Calculated properties

tetragonal SnAl₂Pt₇ in I4/mmm, no. 139 was studied in DFT (r2SCAN), where its resistivity × MFP, worst axis equals 25.5 ×10⁻¹⁶ Ω m².
Within DFT (r2SCAN), SrFe12B6 in R-3m is found to have a resistivity × MFP, worst axis of 17.9 ×10⁻¹⁶ Ω m² and a transport spin polarisation of 56 %.
Within r2SCAN+rVV10, BaAu2InSe4 in I222 is found to have a resistivity × MFP, worst axis of 54.1 ×10⁻¹⁶ Ω m².
orthorhombic GaZnAg₄ in Pmm2, no. 25 was studied in DFT (r2SCAN), where its resistivity × MFP, worst axis equals 14.0 ×10⁻¹⁶ Ω m².